## Na2MnCr2Se6 (space group C2/m), at 600 K
DFT (r2SCAN) results
median speed of heat-carrying phonons along the highest-κ direction: 2.0 km/s
median heat-carrier lifetime in the most thermally conductive direction: 3.1 ps

## Bi2 Br1 Lu1 O4 (space group #123), temperature: 600 K
DFT (r2SCAN) results
median group velocity vg of the heat carriers in the most thermally resistive direction: 1.6 km/s
median relaxation time of heat-carrying phonons along the lowest-κ direction: 15 ps

## Co3 Mn1 O8 (space group #166), temperature: 300 K
r2SCAN+U+rVV10 results
median group velocity vg of the heat carriers in the most thermally resistive direction: 1.4 km/s
median relaxation time of heat-carrying phonons along the lowest-κ direction: 28 ps

## Ge1 Sb1 Se1 (space group #52), temperature: 300 K
r2SCAN+rVV10 results
median speed of heat-carrying phonons along the highest-κ direction: 1.3 km/s
median heat-carrier lifetime in the most thermally conductive direction: 29 ps